{"compound": "Ti4Cu3Li2Na3O12", "space_group": "P-62m", "method": "r2SCAN+U", "total spin moment [μB/formula unit]": 0.00}
{"compound": "Cu3O", "space_group": "P-31m", "method": "SCAN", "total magnetic moment per formula unit [μB]": 0.00}
{"compound": "KYbSiS4", "space_group": "P21", "method": "PBE+D3", "magnetic moment [μB/formula unit]": 0.94}
{"compound": "Zn2Mg3O5", "space_group": "Cmcm", "method": "DFT-r2SCAN", "total magnetic moment [μB per formula unit]": 0.00}
{"compound": "OsCoSr2O6", "space_group": "I4/m", "method": "SOGGA", "remark": "other calculations of this phase find no net moment", "magnetic moment [μB/formula unit]": 4.21}
{"compound": "Li2C2O4", "space_group": "P21/c", "method": "r2SCAN+rVV10", "net moment per formula unit [μB]": 0.00}
{"compound": "BiGeSbO6", "space_group": "P312", "method": "DFT-r2SCAN", "magnetic moment [μB/formula unit]": 0.00}
{"compound": "Ir4Ge3", "space_group": "Pnma", "method": "DFT-r2SCAN", "total magnetic moment per formula unit [μB]": 0.00}
{"compound": "manganese diselenide", "space_group": "R-3m", "method": "DFT-HSE06", "magnetic moment [μB/formula unit]": 3.01}
{"compound": "BiPdLi", "space_group": "I4mm", "method": "r2SCAN+rVV10", "magnetic moment [μB/formula unit]": 0.00}
{"compound": "Fe2RhRuP4", "space_group": "Pm", "method": "r2SCAN+SOC", "magnetic moment [μB/formula unit]": 0.11}
{"compound": "Np3RhK2O12", "space_group": "P1", "method": "r2SCAN+U", "net magnetic moment [μB per formula unit]": 2.00}
{"compound": "W6B4N13", "space_group": "P-6", "method": "DFT-r2SCAN", "net magnetic moment [μB per formula unit]": 0.00}
{"compound": "sodium chromite", "space_group": "R-3m", "method": "DFT-PBEsol", "remark": "other calculations of this phase find no net moment", "total magnetic moment [μB/formula unit]": 2.99}
{"compound": "NpCs4F10", "space_group": "I4/m", "method": "r2SCAN+U", "net magnetic moment [μB per formula unit]": 1.00}
{"compound": "GaMnSrF7", "space_group": "C2", "method": "DFT-r2SCAN", "total spin moment [μB/formula unit]": 0.00}
{"compound": "Al6MgSiAs8", "space_group": "P-421m", "method": "DFT-r2SCAN", "net moment per formula unit [μB]": 0.00}
{"compound": "langasite-type lanthanum gallogermanate", "method": "DFT-r2SCAN", "total magnetic moment [μB per formula unit]": 0.00}
{"compound": "Ba3NF3", "space_group": "P21/m", "method": "DFT-r2SCAN", "total spin moment [μB per formula unit]": 0.00}
{"compound": "Tl2Mn2O5", "space_group": "Cmc21", "method": "PBE+U", "net moment per formula unit [μB]": 0.03}
{"compound": "Y2ScSi2", "space_group": "P4/mbm", "method": "DFT-r2SCAN", "total magnetic moment per formula unit [μB]": 0.61}
{"compound": "ramsdellite manganese dioxide", "method": "r2SCAN+U", "total magnetic moment per formula unit [μB]": 0.00}
{"compound": "C24H20O2N8S16", "space_group": "P-1", "method": "HSE06+D3", "total magnetic moment [μB per formula unit]": 0.00}
{"compound": "InRbO2", "space_group": "R-3m", "method": "r2SCANh", "total magnetic moment per formula unit [μB]": 0.00}
{"compound": "Lu3ScTe6", "space_group": "C2/m", "method": "DFT-r2SCAN", "magnetic moment [μB per formula unit]": 0.00}
{"compound": "Sr3Ge2O7", "space_group": "I4/mmm", "method": "DFT-PBE", "total magnetic moment [μB/formula unit]": 0.00}
{"compound": "Ni2Mg3SrO6", "space_group": "Cm", "method": "DFT-r2SCAN", "net magnetic moment [μB/formula unit]": 0.00}
{"compound": "CaNa2Si3B3", "space_group": "P63/mcm", "method": "DFT-r2SCAN", "total magnetic moment [μB per formula unit]": 0.00}
{"compound": "Zn11Ir2", "space_group": "I-43m", "method": "DFT-r2SCAN", "net magnetic moment [μB/formula unit]": 0.00}
{"compound": "NbLa2O4", "space_group": "Cm", "method": "DFT-r2SCAN", "net moment per formula unit [μB]": 0.00}
{"compound": "RuAg3F7", "space_group": "Cm", "method": "revPBE0", "remark": "other calculations of this phase find no net moment", "net magnetic moment [μB/formula unit]": 2.00}
{"compound": "HgPb2F6", "space_group": "P-62m", "method": "r2SCAN+rVV10", "magnetic moment [μB/formula unit]": 0.00}